Crystal, Symmetry, Functional, Unit cell volume (Z = 2) [Å³]
Sr₃CuZn₃, No. 44, r²SCAN, 393.0